First-principles data

KMgH3 (Pm-3m) / r2SCAN+rVV10 / volume of the unit cell (5 atoms): 62.85 Å³